First-principles data

Formula	Space group	Theory	Result
TiSi₂O₆	P1̄	r²SCAN	cell volume V 227.0 Å³; number of formula units Z 2
SnTi₄GeAs₂Te₄	I4̄2m	HSE06+D3(BJ)	unit cell volume 453.6 Å³; number of formula units Z 2; volume per atom 18.90 Å³
SrCaCu2Se4	P4/mmm	PBE	unit cell volume (8 atoms) 195.4 Å³; volume per atom 24.42 Å³
AlGaInSb₃	Cm	SOGGA	unit cell volume 729.7 Å³; number of atoms in the cell 24